{"formula": "Br6CsPuRb2", "sg": "P21/c, #14", "xc": "r2SCAN+U", "energy above the convex hull [meV per atom]": 24, "theoretical density [g cm⁻³]": 4.02}
{"formula": "VSbO4", "sg": "P21/c", "xc": "r²SCAN", "energy above the convex hull [meV per atom]": 0.0, "E_coh [eV/atom]": 5.17, "theoretical density [g cm⁻³]": 5.95, "SOC-corrected formation energy [eV/atom]": -2.067, "observed": "VSbO4 (P42/mnm): density 5980 kg/m³"}
{"formula": "NaCuCl4", "sg": "P21/c", "xc": "r2SCAN+rVV10", "energy above the convex hull [meV per atom]": 52, "E_coh [eV/atom]": 2.85, "theoretical density [g cm⁻³]": 2.78}
{"formula": "Br4CeF2K2", "sg": "C2/m, #12", "xc": "r2SCAN+rVV10", "energy above the convex hull [meV per atom]": 85, "E_coh [eV/atom]": 4.00, "theoretical density [g cm⁻³]": 3.78}
{"formula": "AcCdKSe3", "sg": "P21/m, #11", "xc": "r2SCAN+rVV10", "energy above the convex hull [meV per atom]": 67, "E_coh [eV/atom]": 3.94, "theoretical density [g cm⁻³]": 5.07, "SOC-corrected formation energy [eV/atom]": -1.570}
{"formula": "ClCuHO", "sg": "P21/c, #14", "xc": "r2SCAN+rVV10", "energy above the convex hull [meV per atom]": 0.0, "E_coh [eV/atom]": 3.58, "theoretical density [g cm⁻³]": 3.84, "observed": "ClCuHO (hexagonal): density 3.78 g/cm³"}
{"formula": "C20H18Br4Cl2I2N2O2", "sg": "P-1, #2", "xc": "r2SCAN+rVV10", "energy above the convex hull [meV per atom]": 277, "E_coh [eV/atom]": 4.56, "theoretical density [g cm⁻³]": 2.46, "SOC-corrected formation energy [eV/atom]": -0.094}
{"formula": "CaNi(SeO4)2", "sg": "R-3", "xc": "r2SCAN+U", "energy above the convex hull [meV per atom]": 91, "theoretical density [g cm⁻³]": 4.42}
{"formula": "ferrous pyrophosphate (Fe2P2O7)", "sg": "P21/c, #14", "xc": "r2SCAN+U", "energy above the convex hull [meV per atom]": 0.0, "theoretical density [g cm⁻³]": 3.89}
{"formula": "alpha-potassium yttrium tungstate", "xc": "r²SCAN", "energy above the convex hull [meV per atom]": 0.0, "E_coh [eV/atom]": 6.42, "theoretical density [g cm⁻³]": 6.56, "SOC-corrected formation energy [eV/atom]": -2.770, "observed": "density 6.5 g/cm³ (single crystal)"}
{"formula": "Co3Se4V", "sg": "R3m, #160", "xc": "r²SCAN", "energy above the convex hull [meV per atom]": 33, "E_coh [eV/atom]": 4.10, "theoretical density [g cm⁻³]": 5.41}
{"formula": "Li7Nb8O24", "sg": "P1, #1", "xc": "r²SCAN", "energy above the convex hull [meV per atom]": 41, "E_coh [eV/atom]": 6.08, "theoretical density [g cm⁻³]": 4.59}
{"formula": "KMgIrH6", "sg": "P312", "xc": "r²SCAN", "energy above the convex hull [meV per atom]": 0.0, "E_coh [eV/atom]": 3.07, "theoretical density [g cm⁻³]": 3.82, "SOC-corrected formation energy [eV/atom]": -0.436}
{"formula": "CaLaY14", "sg": "Amm2, #38", "xc": "r²SCAN", "energy above the convex hull [meV per atom]": 49, "E_coh [eV/atom]": 3.93, "theoretical density [g cm⁻³]": 4.31}
{"formula": "Ra2MgBi2", "sg": "Ibam", "xc": "r2SCAN+rVV10", "energy above the convex hull [meV per atom]": 0.0, "E_coh [eV/atom]": 2.99, "theoretical density [g cm⁻³]": 7.12, "SOC-corrected formation energy [eV/atom]": -0.923}
{"formula": "Ra2Cu2CmNbO8", "sg": "P4/mmm", "xc": "r2SCAN+U", "energy above the convex hull [meV per atom]": 18, "theoretical density [g cm⁻³]": 8.93, "total magnetic moment [μB per formula unit]": 0.00, "SOC-corrected formation energy [eV/atom]": -2.568}